Task: estimate the r2SCAN+rVV10 shifted to the HSE06 gap result for Rb<sub>2</sub>VSe<sub>5</sub> (C2, monoclinic).
Answer: calculated absorption onset energy minus bandgap 0.13 eV, direct optical absorption onset E<sub>onset</sub> at 10 μm⁻¹ 1.59 eV and ideal solar conversion efficiency of a 0.5 micron thick PV cell without phonon-assisted absorption 29.3 %

Task: estimate the r2SCAN+rVV10 shifted to the HSE06 gap result for C<sub>44</sub>H<sub>22</sub>F<sub>4</sub>N<sub>4</sub> (P-1, triclinic).
Answer: calculated absorption onset energy minus bandgap 0.02 eV, coefficient of direct absorption for 589 nm light 0.67 per μm and ideal solar conversion efficiency of a 0.5 micron thick PV cell without phonon-assisted absorption 22.2 %

Q: What does r2SCAN shifted to the HSE06 gap give for AgRuVO<sub>6</sub> (C2/c, monoclinic)?
A: The calculated absorption onset energy minus bandgap is 0.20 eV, the direct optical absorption onset E<sub>onset</sub> at 10 μm⁻¹ is 1.29 eV, the coefficient of direct absorption for 589 nm light is 37 per μm and the ideal solar conversion efficiency of a 0.5 micron thick PV cell without phonon-assisted absorption is 26.2 %.

Q: What does r2SCAN+rVV10 shifted to the HSE06 gap give for Hg<sub>4</sub>GeS<sub>6</sub> (Cc, monoclinic)?
A: The calculated absorption onset energy minus bandgap is 0.06 eV, the direct optical absorption onset E<sub>onset</sub> at 10 μm⁻¹ is 2.68 eV, the coefficient of direct absorption for 589 nm light is 7.2 per μm and the ideal solar conversion efficiency of a 0.5 micron thick PV cell without phonon-assisted absorption is 30.9 %.

Q: What does r2SCAN shifted to the HSE06 gap give for NaLiNH (Pnma, orthorhombic)?
A: The calculated absorption onset energy minus bandgap is 0.04 eV, the direct optical absorption onset E<sub>onset</sub> at 10 μm⁻¹ is 3.19 eV, the coefficient of direct absorption for 589 nm light is 0.00 per μm and the ideal solar conversion efficiency of a 0.5 micron thick PV cell without phonon-assisted absorption is 16.5 %.

Q: What does r2SCAN shifted to the HSE06 gap give for AgAlSeS (I2<sub>1</sub>2<sub>1</sub>2<sub>1</sub>, orthorhombic)?
A: The calculated absorption onset energy minus bandgap is 0.20 eV, the direct optical absorption onset E<sub>onset</sub> at 10 μm⁻¹ is 4.12 eV, the coefficient of direct absorption for 589 nm light is 0.00 per μm and the ideal solar conversion efficiency of a 0.5 micron thick PV cell without phonon-assisted absorption is 5.9 %.

Task: estimate the r2SCAN+rVV10 shifted to the HSE06 gap result for copper antimony ditelluride (Pnma, orthorhombic).
Answer: calculated absorption onset energy minus bandgap 0.32 eV, direct optical absorption onset E<sub>onset</sub> at 10 μm⁻¹ 1.30 eV, coefficient of direct absorption for 589 nm light 56 per μm and ideal solar conversion efficiency of a 0.5 micron thick PV cell without phonon-assisted absorption 19.6 %

Task: estimate the r2SCAN shifted to the HSE06 gap result for Ba<sub>3</sub>RhO<sub>5</sub> (P4/mbm, tetragonal).
Answer: calculated absorption onset energy minus bandgap 0.03 eV, direct optical absorption onset E<sub>onset</sub> at 10 μm⁻¹ 1.45 eV, coefficient of direct absorption for 589 nm light 16 per μm and ideal solar conversion efficiency of a 0.5 micron thick PV cell without phonon-assisted absorption 32.1 %

Q: What does r2SCAN+rVV10 shifted to the HSE06 gap give for CsCeTeCl<sub>2</sub> (Cmcm, orthorhombic)?
A: The calculated absorption onset energy minus bandgap is 1.15 eV, the direct optical absorption onset E<sub>onset</sub> at 10 μm⁻¹ is 3.70 eV, the coefficient of direct absorption for 589 nm light is 0.053 per μm and the ideal solar conversion efficiency of a 0.5 micron thick PV cell without phonon-assisted absorption is 3.7 %.

Task: estimate the r2SCAN shifted to the HSE06 gap result for NaBiS2 (R-3m).
Answer: calculated absorption onset energy minus bandgap 0.44 eV, direct optical absorption onset E<sub>onset</sub> at 10 μm⁻¹ 2.97 eV, coefficient of direct absorption for 589 nm light 0.00 per μm and ideal solar conversion efficiency of a 0.5 micron thick PV cell without phonon-assisted absorption 11.0 %

Task: estimate the r2SCAN+rVV10 shifted to the HSE06 gap result for germanium diiodide (R-3m, rhombohedral).
Answer: calculated absorption onset energy minus bandgap 0.22 eV, direct optical absorption onset E<sub>onset</sub> at 10 μm⁻¹ 3.06 eV, coefficient of direct absorption for 589 nm light 0.00 per μm and ideal solar conversion efficiency of a 0.5 micron thick PV cell without phonon-assisted absorption 7.4 %

Task: estimate the r2SCAN+rVV10 shifted to the HSE06 gap result for BaSn<sub>4</sub>Te<sub>5</sub> (Immm, orthorhombic).
Answer: calculated absorption onset energy minus bandgap 0.09 eV, direct optical absorption onset E<sub>onset</sub> at 10 μm⁻¹ 1.30 eV, coefficient of direct absorption for 589 nm light 88 per μm and ideal solar conversion efficiency of a 0.5 micron thick PV cell without phonon-assisted absorption 23.6 %